{"formula": "La3Y2TaN6", "sg": "C2/m", "xc": "DFT (r2SCAN)", "shear modulus [GPa]": 104, "Young's modulus [GPa]": 258, "Poisson ratio": 0.24, "density [g/cm³]": 7.81, "hydrostatic bulk modulus [GPa]": 168, "universal anisotropy index": 0.03}
{"formula": "IrSi5P3", "sg": "P1", "xc": "DFT (r2SCAN)", "shear modulus [GPa]": 96, "Young's modulus [GPa]": 231}